{"formula": "spinel Sn3N4", "sg": "Fd-3m", "case": "Si on N's site, in equilibrium with the phases into which the crystal would decompose", "xc": "r2SCAN with HSE06 band edges", "remark": "further charges may be stable", "ΔE_f(q = +3) with the Fermi energy at the VBM [eV]": 2.10, "ΔE_f(q = +2) with the Fermi energy at the VBM [eV]": 3.67, "ΔE_f(q = +1) with the Fermi energy at the VBM [eV]": 5.27, "ΔE_f(q = 0) with the Fermi energy at the VBM [eV]": 6.90}